{"compound": "Na2Pb2Ge2O7", "space_group": "P-3", "method": "r²SCAN", "cell volume V [Å³]": 198.4, "number of atoms in the cell": 13, "volume per atom [Å³]": 15.26}
{"compound": "InPSe2S2", "space_group": "P1", "method": "r2SCAN+rVV10", "cell volume V (6 atoms) [Å³]": 155.6}
{"compound": "La4Ge7", "space_group": "C2221", "method": "r²SCAN", "cell volume V [Å³]": 1086, "number of formula units Z": 4}
{"compound": "LaCuBN", "space_group": "P4/nmm", "method": "r²SCAN", "cell volume V (Z = 2) [Å³]": 108.9}
{"compound": "Sc3Y2N5", "space_group": "C2/m", "method": "GGA-PBEsol", "cell volume V (Z = 2) [Å³]": 249.0, "volume per atom [Å³]": 12.45}
{"compound": "RbC", "space_group": "Immm", "method": "MACE-MPA-0 (machine-learned potential)", "cell volume V [Å³]": 234.8, "number of formula units Z": 4}
{"compound": "Nd2BiSb3O8I2", "space_group": "I4mm", "method": "SevenNet-0 (machine-learned potential)", "cell volume V (Z = 2) [Å³]": 599.5}
{"compound": "Hf3FeB7", "space_group": "Cmcm", "method": "r²SCAN", "cell volume V (Z = 4) [Å³]": 425.0}
{"compound": "CaBi2SnO6", "space_group": "R-3", "method": "AM05", "cell volume V (hexagonal axes, 30 atoms) [Å³]": 452.2}
{"compound": "CuAlCl4", "space_group": "I-4", "method": "HSE", "cell volume V [Å³]": 334.4, "number of atoms in the cell": 12}
{"compound": "MgSiPBi", "space_group": "I212121", "method": "GGA-PBEsol", "cell volume V (16 atoms) [Å³]": 411.1, "volume per atom [Å³]": 25.69}
{"compound": "VCoNi2", "space_group": "P4/mmm", "method": "r²SCAN", "cell volume V (Z = 1) [Å³]": 43.48}
{"compound": "AlBiO4", "space_group": "Cmmm", "method": "DFT-LDA", "cell volume V (Z = 2) [Å³]": 131.5}
{"compound": "Ni7Al2Ge2", "space_group": "P-6m2", "method": "GGA-PBE", "cell volume V [Å³]": 136.9, "number of atoms in the cell": 11}
{"compound": "MgZrIrCu", "space_group": "F-43m", "method": "DFT-LDA", "cell volume V [Å³]": 250.2, "number of atoms in the cell": 16}
{"compound": "MgTiNi2Bi2", "space_group": "R3m", "method": "r²SCAN", "cell volume V (hexagonal axes) [Å³]": 342.5, "number of atoms in the cell": 18}